Calculations on CuCoP2O7 in P1 with GW (G0W0@r2SCAN) yield a calculated min. direct gap of 2.32 eV, a calculated band gap with SOC of 2.28 eV, a Z(VBM) of 0.64 and a renormalisation factor Z at the conduction-band minimum of 0.63.
Calculations on V vacancy in brannerite-type MgV2O6 in C2/m (in the growth that favours it most) with r2SCAN with HSE06 band edges yield a defect formation energy at the valence band maximum (q = -4) of 17.65 eV and a defect formation energy at the valence band maximum (q = -5) of 22.25 eV.
Calculations on Ba2 Mn1 S5 Sc1 in Cmc21 with r2SCAN+rVV10 yield a critical temperature for antiferromagnetic order of 114 K, a T_MFA of 330 K, a θ_CW of -190 K, a bandwidth of spin-wave excitations of 45 meV and a largest spin-wave velocity of 23 km/s.
Calculations on Al1 Cu2 Ga1 S4 in I-4 (T = 300 K) with DFT (r2SCAN) yield a size of cubic forces relative to harmonic forces in per cent for classical thermal motion of 19, a four-phonon percentage of the total scattering rate of heat-carrying phonons of 13 and a percentage of κ_lat carried by phonon coherences of 1.
Calculations on Pd1 Ta1 in P4/nmm with EAM (force field) (remark: doubtful: it relaxed to a cell whose proportions differ from the given one's by over 8%) yield a bulk elastic modulus of 168 GPa.
With HISS, we obtain for Al2 La8 S3 Sb2 Se1 in C2/m a calculated energy gap of 0.00 eV.
Calculations on InAlMo2O8 in P-3m1 with DFT (r2SCAN) yield a one-third of the trace of the high-frequency dielectric tensor of 3.489, a static refractive index n(0) averaged over directions of 1.868 and a n_e − n_o of -0.090.
Calculations on Pnma CaMnO3(010)/Pna21 ZnGeN2(010) with r2SCAN+rVV10 with HSE06 band edges yield a valence-band edge of CaMnO3 above that of ZnGeN2 of -0.511 eV and a conduction-band edge of CaMnO3 above that of ZnGeN2 of -1.87 eV.